First-principles data

* F1 Li4 O4 V1 (Cc, monoclinic): HSE06 calculated smallest direct gap 5.82 eV
* O4 Sc1 W1 (C2/m, monoclinic): HSE06 calculated smallest direct gap 2.08 eV
* Cd1 Cs1 Tb1 Te3 (Cmcm, orthorhombic): PBE (remark: 4f levels left out) calculated smallest direct gap 1.55 eV
* Al1 Br3 H6 N2 (C2/m, monoclinic): HSE06+D3 calculated smallest direct gap 5.31 eV, calculated density 3.04 g/cm³, energy relative to competing phases 17 meV per atom